Simulation summary

With GGA-PBEsol, we obtain for orthorhombic Pd₄InSi (001) (Pnma, #62) a surface energy of 1.40 J/m².
Calculations on trigonal Li₃Nb₆O₁₁ (0001) (P3̄m1, #164) with r²SCAN yield a surface energy of 0.38 J/m².
With rMS-RPBEl, we obtain for trigonal La₆RhCo₂ (112̄0) (P3̄1m, #162) (13.9 Å thin film) (remark: doubtful: it includes the strain energy of another functional's geometry) a surface energy of 0.83 J/m².
With r²SCAN, we obtain for the (114) surface of CaCo2Si3 (I4/mmm) (no spin) a surface energy of 1.54 J/m².